DFT results

Within DFT (PBEsol), LiLuNiGe [#216] is found to have a cell volume V of 231.2 Å³, a number of formula units Z of 4 and a volume per atom of 14.45 Å³.